Computed values

AM05 run on Fe2Sb3 (R-3c), (10-11)-oriented surface, 5.2 Å thin film (remark: doubtful: it includes the strain energy of another functional's geometry) finished: specific surface energy = 0.63 J m-2
r²SCAN run on K2Be2F7 (C2/m) finished: orbital-resolved DOS at EF for F 2p (eV⁻¹ per F atom) = 0.20
RS-DDH run on La4LuScO9 (Cm), point defect Se_O (site 7 of 9), on 1 of 18 sublattice sites finished: computed largest Eg near the Fermi energy = 4.748 eV, computed energy of the lowest unoccupied state relative to the highest occupied state = 4.748 eV
r²SCAN run on WRh3 (P6_3/mmc), (0001)-oriented surface finished: work function Φ = 5.29 eV
r²SCAN run on CrHf2Ge2TaN8 (P2221) finished: modulus of rigidity (G) = 137 GPa, Young's modulus = 345 GPa
r²SCAN run on Ti6Ir5Cu (Immm) finished: L* = 75, CIELAB a* (+ red, − green) = 3, b* value = 0.00, C* = 3
r2SCAN+rVV10 with HSE06 band edges run on MgCN2(01-12) with a RbAlF4(001) overlayer finished: VBO (RbAlF4 − MgCN2) = -0.79 eV, CBO (RbAlF4 − MgCN2) = 3.85 eV
r²SCAN run on U3TiGe5 (P6_3/mcm), (10-10)-oriented surface finished: specific surface energy = 1.27 J m-2
r²SCAN run on La2Rh (Pnma) finished: unscreened free-carrier plasma energy ħω_p = 2.83 eV, smallest principal value of unscreened ħω_p = 2.69 eV, lowest plasmon energy ħω_pl = 10.21 eV, solar-weighted absorptance of an optically thick sample = 46 %, daylight transmittance of a 10 nm film = 24 %, width of the energy range where the principal components of Re ε differ in sign = 0.00 eV
r²SCAN run on Tb4HfAl15 (R-3m) finished: absorption cross section per particle volume (C_abs/V) for a small sphere immersed in water, 400 to 700 nm = 11 μm²/μm³, absorption cross section per particle volume (C_abs/V) for a small sphere immersed in water, 700 to 1350 nm = 4.4 μm²/μm³
r2SCAN+rVV10 run on amorphous Hf71Al29 oxynitride with 49% N (remark: a learned potential made the glass) finished: average Born dynamical charge of aluminum = 2.94 e, average Born dynamical charge of hafnium = 4.74 e, average Born dynamical charge of nitrogen = -3.14 e, average Born dynamical charge of oxygen = -2.54 e
r²SCAN run on La2RuAl (Cm) finished: net magnetization = 0.13 μ_B/atom
PBE0 run on BaSi7P10 (P1) finished: computed Eg^dir = 2.148 eV
DD-RSH-CAM run on ZrO2 (zirconium dioxide) (P4_2/nmc), point defect As_O (remark: further charges may be stable) finished: E(+/-) - E_VBM = 4.24 eV, E_CBM - E(+/-) = 2.42 eV
r2SCAN+rVV10 run on cubic ZnS(110) with an α-W(110) overlayer (remark: this method failed a lab check: work of separation) finished: ideal work of separation (W_sep) = 2.10 J m-2
PET-OMat-S (machine-learned potential) run on ordered Cd0.4Hg0.4Zn0.2Se (R3m) finished: bulk elastic modulus = 44 GPa
r²SCAN run on Sc6BiSb3As2 (C2/m) finished: density of states at the Fermi level with spin-orbit coupling = 0.16 per eV per atom
r2SCAN+U run on CaV4O9 (P4/n), point defect Va_O^{0}, at (0.0, 0.32, 0.56), Wyckoff 8g, in the O-rich regime finished: defect formation enthalpy ΔHf = 4.89 eV
r2SCAN+rVV10 shifted to the HSE06 gap run on Ba2NpTiS6 (Fm-3m) finished: long-wavelength limit of the optical refractive index n∞ = 3.06, high-frequency relative permittivity = 9.34, 589 nm refractive index = 3.06, direct absorption onset at α = 1 μm⁻¹ = 1.18 eV, computed energy difference ΔE (absorption onset minus band gap) = 0.06 eV, direct absorption onset at α = 10 μm⁻¹ = 1.43 eV
r²SCAN run on V3Ru5 (Cmmm) finished: number of electrons in occupied 3d states per V atom = 3.8, vanadium 3d band centre (filled states only, Fermi level at zero) = -2.43 eV, number of electrons in occupied 4d states per Ru atom = 7.3, ruthenium 4d band centre (filled states only, Fermi level at zero) = -2.97 eV
r2SCAN + spin-orbit coupling run on ZrW2O8 (zirconium tungstate) (P2_13), holes (remark: The holes are so heavy that they may hop rather than move in bands, which the calculation assumes) finished: thermoelectric power at 900 K and a carrier density of 1e+18 cm⁻³ = 817 uV/K, thermoelectric power at 900 K and a carrier density of 1e+19 cm⁻³ = 618 uV/K, thermoelectric power at 900 K and a carrier density of 1e+20 cm⁻³ = 420 uV/K, thermoelectric power at 900 K and a carrier density of 1e+21 cm⁻³ = 218 uV/K
r2SCAN+U+rVV10 run on InCrSn2Cl8 (P-1) finished: volume magnetization μ0M = 0.11 T
r²SCAN run on Ba2Mg6ZnIn (R-3m) finished: single-crystal elastic constant C11 = 54.8 GPa, single-crystal elastic constant C12 = 17.0 GPa, single-crystal elastic constant C13 = 19.5 GPa, single-crystal elastic constant C33 = 50.9 GPa, single-crystal elastic constant C44 = 25.5 GPa, single-crystal elastic constant C14 = -4.6 GPa
r²SCAN run on Ti3Ni2Pd2P4 (Pm) finished: Re(ε) at 633 nm = 3.6, imaginary part of the relative permittivity at 633 nm = 22